crystal  space group  functional  shortest La–Rh bond length [angstrom]  shortest La–Ni bond length [angstrom]
monoclinic La6Ni2Rh  P2_1/c  r2SCAN meta-GGA  2.77  2.78